PbZrO3 in Pbam, Ge on O's site | r2SCAN, against HSE06's band edges | photon energy ħω_max at the maximum of the defect emission band: 1.92 eV | defect capture barrier E$_{b}$ (classical): 1.30 eV